| crystal | symmetry | functional | result |
|---|---|---|---|
| F6 K1 Pd1 Tl2 | P2_1/c, monoclinic | DFT (r2SCAN) | modulus of the Pd atomic spin moment with SO coupling 0.61 Bohr magnetons |
| KLiReBr6 | P-31c | r²SCAN+rVV10 | modulus of the Re atomic spin moment with SO coupling 1.92 Bohr magnetons |